DFT results

At the r2SCAN+U level, rhombohedral MnSnF<sub>6</sub> (manganese tin fluoride) (R-3, rhombohedral) shows a magnetic moment of 0.00 μB/atom. At the TPSS level, Mg6MnAs2 (P-62m) (+1.5% uniaxial strain along [0001], other dimensions held) shows a magnetic moment of 0.43 μB/atom. According to r2SCAN+U, orthorhombic F<sub>5</sub>OTi<sub>2</sub> (Imm2, orthorhombic) has a magnetic moment of 0.12 μB/atom. At the optB88-vdW+U level, monoclinic ZrVO<sub>4</sub> (zirconium vanadium oxide) (Pc, monoclinic) shows a magnetic moment of 0.17 μB/atom. At the r2SCANh level, NaSr4SiS4 (C2) shows a magnetic moment of 0.00 μB/atom. According to r2SCAN+rVV10, rhombohedral TlNpBr<sub>6</sub> (thallium neptunium bromide) (R-3, rhombohedral) has a magnetic moment of 0.25 μB/atom. At the HSE06 level, tetragonal Mn<sub>4</sub>Pd<sub>3</sub>Cu intermetallic (P4/mmm, tetragonal) (remark: not the ground state) shows a magnetic moment of 2.33 μB/atom. According to vdW-DF, monoclinic V<sub>2</sub>CrTe<sub>6</sub> (vanadium chromium telluride) (C2/m, monoclinic) has a magnetic moment of 0.54 μB/atom. At the r2SCAN level, monoclinic In<sub>6</sub>S<sub>7</sub> (indium sulfide) (P2<sub>1</sub>/m, monoclinic) shows a magnetic moment of 0.00 μB/atom. According to r2SCAN, Ba5Cu2Ga (I4/mcm) has a magnetic moment of 0.01 μB/atom. According to r2SCAN+rVV10, rhombohedral Mg<sub>2</sub>Cr<sub>3</sub>MoTe<sub>8</sub> (magnesium chromium molybdenum telluride) (R-3m, rhombohedral) has a magnetic moment of 0.86 μB/atom. At the r2SCAN level, HfNi7 (Fm-3m) shows a magnetic moment of 0.40 μB/atom. At the r2SCAN level, rhombohedral Na<sub>4</sub>Ce<sub>3</sub>PuS<sub>8</sub> (sodium cerium plutonium sulfide) (R-3m, rhombohedral) shows a magnetic moment of 0.00 μB/atom. According to HSE06, B1 AsGd (remark: in its own antiferromagnetic order) has a magnetic moment of 0.00 μB/atom. At the r2SCAN level, cubic TaVMoFe intermetallic (F-43m, cubic) shows a magnetic moment of 0.17 μB/atom. At the r2SCAN+U+rVV10 level, triclinic HgWCl<sub>4</sub> (mercury tungsten chloride) (P-1, triclinic) shows a magnetic moment of 0.00 μB/atom. At the r2SCAN level, B1 BeO shows a magnetic moment of 0.00 μB/atom. At the HSE06 level, trigonal Br<sub>3</sub>Cs<sub>2</sub>I<sub>3</sub>Mo (P-3m1, trigonal) (+2% biaxial strain in the (0001) plane) shows a magnetic moment of 0.22 μB/atom. According to r2SCAN+U, CuPdF4 (P21/c) has a magnetic moment of 0.17 μB/atom. According to HSE12s, monoclinic MgV<sub>5</sub>O<sub>12</sub> (magnesium vanadium oxide) (C2, monoclinic) (+2% uniaxial strain along [100]) has a magnetic moment of 0.17 μB/atom. According to r2SCAN+rVV10, CsNpTiS4 (P-1) has a magnetic moment of 0.00 μB/atom. According to r2SCAN, monoclinic CuMoS<sub>2</sub>Se<sub>2</sub>Tl (C2, monoclinic) has a magnetic moment of 0.00 μB/atom. According to r2SCAN, SrCu4Zn2 (Pnma) has a magnetic moment of 0.00 μB/atom. At the r2SCAN level, orthorhombic Ca<sub>6</sub>Pt<sub>5</sub> intermetallic (Immm, orthorhombic) shows a magnetic moment of 0.00 μB/atom.